DFT results

non-crystalline HfSiO4, As(O) | DFT-HSE06 (remark: this method failed its lab check; a learned potential made the glass) | standard deviation over sites of the transition level above valence band (+1/0): 0.58 eV | standard deviation over sites of the transition level above valence band (0/-1): 0.51 eV | standard deviation over sites of the transition level above valence band (+1/-1): 0.30 eV
non-crystalline SiO2, Re(Si) | DFT-HSE06 (remark: this method failed its lab check; a learned potential made the glass; HSE06 spreads holes too much in silica) | standard deviation over sites of the transition level above valence band (+2/+1): 0.11 eV | standard deviation over sites of the transition level above valence band (+1/0): 0.19 eV | standard deviation over sites of the transition level above valence band (0/-1): 0.27 eV
non-crystalline Ta2O5, Br(i) | DFT-HSE06 (remark: this method failed its lab check; a learned potential made the glass) | standard deviation over sites of the transition level above valence band (+1/0): 0.46 eV | standard deviation over sites of the transition level above valence band (0/-1): 0.32 eV | standard deviation over sites of the transition level above valence band (+1/-1): 0.22 eV
non-crystalline La2O3, Mg(i) | DFT-HSE06 (remark: this method failed its lab check; a learned potential made the glass) | standard deviation over sites of the transition level above valence band (+2/+1): 0.18 eV | standard deviation over sites of the transition level above valence band (+1/0): 0.30 eV | standard deviation over sites of the transition level above valence band (+2/0): 0.12 eV